Calculated properties

compound; symmetry; method; result
Cu3Ga5As2Te6; I-43m; r²SCAN+rVV10; "cell volume 1651 Å³; number of formula units Z 4"
MgBeSi2P4; P21; hybrid DFT (HSE06); "cell volume (16 atoms) 298.6 Å³; volume per atom 18.66 Å³"
BiTeBr (bismuth telluride bromide); P6_3mc; r²SCAN+rVV10; cell volume (Z = 2) 211.2 Å³
Ba2In2O5; Ima2; MACE-MPA-0 (machine-learned potential); "cell volume (Z = 4) 640.5 Å³; volume per atom 17.79 Å³"
C2H2NCl2; C2/m; r²SCAN+D4; "cell volume (28 atoms) 396.8 Å³; volume per atom 14.17 Å³"
Hf2Ta2C3N; Pmmm; DFT (PBEsol); "cell volume 91.32 Å³; number of atoms in the cell 8"
SrMg6Al2; P4/mmm; hybrid DFT (HSE06); cell volume (Z = 1) 219.8 Å³
ScAg2Si2; I4/mmm; vdW-DF-C09; "cell volume 172.8 Å³; number of atoms in the cell 10; volume per atom 17.28 Å³"
YScInN3; I4mm; SevenNet-l3i5 (machine-learned potential); "cell volume 158.9 Å³; number of atoms in the cell 12"
Al4PAsSb2; Cm; hybrid DFT (HSE06); "cell volume 405.6 Å³; number of formula units Z 2; volume per atom 25.35 Å³"
TaSi2 (tantalum disilicide); Cmcm; r²SCAN+SOC; "cell volume (Z = 4) 178.9 Å³; volume per atom 14.91 Å³"
PbCuO2Br; Cmcm; r²SCANh; "cell volume (Z = 4) 380.8 Å³; volume per atom 19.04 Å³"